First-principles data

r²SCAN gives NaCaP3O9 (space group P-1) a C11 of 171 GPa, a C12 of 32.3 GPa, a C13 of 35.8 GPa, a C22 of 101 GPa, a C23 of 33.5 GPa and a C33 of 87.0 GPa.

r²SCAN predicts that Y2RhIrIn4 intermetallic (space group Amm2) has a C11 of 115 GPa, a C12 of 99.0 GPa, a C13 of 79.1 GPa, a C22 of 139 GPa, a C23 of 79.9 GPa and a C33 of 135 GPa.

r²SCAN predicts that Dy2HfS5 (space group Pnma) (at 600 K) has a median phonon MFP for thermal transport of 20 nm, a median group velocity of heat-carrying phonons of 2.4 km/s and a median relaxation time of heat-carrying phonons of 7.9 ps.

MACE-MPA-0 (machine-learned potential) predicts that TaMo2Si4 (tantalum molybdenum silicide) (space group Amm2) has a formation energy from the elements of -0.42 eV per atom.

r²SCAN gives Zr2Se3 (zirconium selenide) (space group Cc) a NN Zr–Se separation of 2.60 Å.

r²SCAN+U gives SmFeGe2O7 (space group P21/c) a Bader partial charge averaged over Sm sites of 2.30 e, a Bader partial charge averaged over Fe sites of 1.95 e, a Bader partial charge averaged over Ge sites of 2.47 e and a Bader partial charge averaged over O sites of -1.31 e.

r²SCAN gives MgV4Ir5 (space group P4/mmm) a bulk modulus B0 of 233 GPa.

r²SCAN+rVV10 gives C3H6IN3S2 (space group C2/c) a hull distance of 139 meV/atom, an atomisation energy per atom of 4.08 eV per atom, a theoretical density of 2.30 g/cc and a formation energy per atom including spin-orbit coupling of -0.138 eV per atom.

r²SCAN gives the 237Np Mössbauer spectrum of K2Ca2NpO6 (space group C2/m) a Np isomer shift relative to NpAl2 of -61 mm/s.

r²SCAN predicts that Bi12GaO20 (space group I23) has an interband contribution to ε2 at 3 eV of 0.14 and an interband contribution to ε2 at 5 eV of 7.5.

r²SCAN predicts that NiPt intermetallic (space group P2/m) has a shear modulus of 89.6 GPa, an elastic modulus of 237 GPa, a Poisson's ratio of 0.32, a theoretical density of 16 g/cc, a bulk modulus of 220 GPa and an elastic anisotropy (universal index) of 0.74.

r²SCAN gives beta-Li2SO4 a C11 of 70.7 GPa, a C12 of 35.2 GPa, a C13 of 21.4 GPa, a C22 of 78.7 GPa, a C23 of 27.4 GPa and a C33 of 55.9 GPa.

r²SCAN+U predicts that Rb2VO3 (rubidium vanadium oxide) (space group Cmce) has a largest local moment of 0.65 μB, a spontaneous magnetization of 0.00 T and an energy change from FM to the most stable non-FM ordering of -49 meV per magnetic atom.

HSE predicts that YBS3 (space group C2/m) has an average volume per atom of 18.1 Å³/atom.

r²SCAN predicts that HfAu3Al intermetallic (space group Pm-3m) has a NN Au–Al separation of 2.72 Å, a NN Hf–Au separation of 2.89 Å and a first-neighbor distance r(Au–Au) of 2.93 Å.

r²SCAN predicts that a random alloy of LaCu0.875Ga0.125O3 (space group R-3c) has an average Cu–O bond length of 1.95 Å and an average Ga–O bond length of 1.96 Å.

r²SCAN predicts that Ag2InGa3 (space group R-3m) has a L* of 93, a CIE a* of 0.00, a b* value of 0.00 and a C* of 0.00.

r²SCAN gives Ba3Rh2Ga4 intermetallic (space group C2/m) a L* of 76, a CIE a* of -1, a b* value of 0.00 and a C* of 1.

r²SCAN predicts that Pd7SnSe2 (space group I4/mmm) has a R(450 nm) of 47 %, a R(550 nm) of 51 %, a R(633 nm) of 57 % and a R(650 nm) of 58 %.

r²SCAN gives HfTiMoAg intermetallic (space group P4mm) a lowest zone-center optical phonon frequency (negative if imaginary) of 92.49 cm⁻¹.

HSE predicts that LiBaLaBr6 (lithium barium lanthanum bromide) (space group P-31c) has a theoretical minimum direct energy gap of 5.62 eV, a theoretical electronic band gap Eg with SOC included of 5.44 eV and a theoretical SOC-corrected minimum direct gap of 5.53 eV.

r²SCAN+rVV10 predicts that AgSn2GeAs4 (space group I-42m) (remark: metallic, and in good metals electrons carry most of the heat) has a K/G of 7.18, a longitudinal wave speed cL of 3.45 km/s, a transverse sound velocity of 1.18 km/s, a Debye-averaged speed of sound of 1.34 km/s, a Debye temperature of 134 K and a minimum lattice contribution to the thermal conductivity of 0.36 W/mK.

r²SCAN+rVV10 predicts that Ca3PCl3 (space group Pm-3m) has a shear modulus of 30.9 GPa, an elastic modulus of 75.7 GPa, a Poisson's ratio of 0.22, a theoretical density of 2.37 g/cc, a bulk modulus of 45.6 GPa and an elastic anisotropy (universal index) of 0.67.

r²SCAN predicts that Cu2HgSnTeS3 (space group Cm) (temperature: 300 K) has a κL,a of 1.5 W/mK, a lattice thermal conductivity κl in the b direction of 1.7 W/mK and a c-axis lattice thermal conductivity of 1.3 W/mK.

r²SCAN+U gives Li2CaPuF8 (lithium calcium plutonium fluoride) (space group I-4) a theoretical energy band gap of 2.71 eV.

HSE gives the V_Zr-F_O associate in HfZrO4 (hafnium zirconium oxide) (space group Pc) (compositionally ordered alloy) (remark: F_O–v_Zr can rearrange into a lower defect) a total magnetization for charge state q = -1 of 0 μB and a total magnetization for charge state q = -3 of 0 μB.

r²SCAN with spin–orbit coupling predicts that electrons in KTbS2 (space group R-3m) has a maximum power factor divided by relaxation time at room temperature of 12 ×10¹⁰ W/(m K² s), a maximum power factor divided by relaxation time at 600 K of 34 ×10¹⁰ W/(m K² s) and a maximum power factor divided by relaxation time at 900 K of 62 ×10¹⁰ W/(m K² s).

r²SCAN gives YCo3Si2 (space group P6/mmm) a ρλ figure of merit along the worst transport axis of 31.5 ×10⁻¹⁶ Ω m².

GGA-PBEsol predicts that NaAlSe2 (sodium aluminum selenide) (space group I-42d) has a reciprocal of the direction-averaged inverse hole effective mass of 0.549 m_e, a single-crystal elastic constant C11 of 66.48 GPa, a single-crystal elastic constant C12 of 24.83 GPa, a single-crystal elastic constant C13 of 26.33 GPa and a single-crystal elastic constant C33 of 23.97 GPa.

r²SCAN+rVV10 gives KPrSeS (space group R3m) a NN Pr–S separation of 2.89 Å, a NN Pr–Se separation of 2.99 Å and a NN K–S separation of 3.24 Å.

r²SCAN gives Ta3Co4B7 (space group Cmcm) a theoretical electronic band gap Eg with SOC included of 0.00 eV.

r²SCAN gives Sc11Zn4Al9 intermetallic (space group Cmmm) a TCW of 14 K.